{"compound": "Sc2InN3", "space_group": "C2/c, no. 15", "method": "CHGNet 0.3.0 (machine-learned potential)", "volume of the unit cell (24 atoms) [Å³]": 287.4}
{"compound": "cubic Ca2Ge", "method": "PET-OMat-S (machine-learned potential)", "volume of the conventional unit cell (12 atoms) [Å³]": 374.8}
{"compound": "NaAg16Cu7P8S32", "space_group": "I-4, no. 82", "method": "r²SCANh", "volume of the conventional unit cell [Å³]": 2596, "number of formula units Z": 2, "volume per atom [Å³]": 20.28}
{"compound": "Li2MnTiO4", "space_group": "P4122", "method": "r²SCANh", "unit cell volume [Å³]": 302.7, "number of atoms in the cell": 32, "volume per atom [Å³]": 9.460}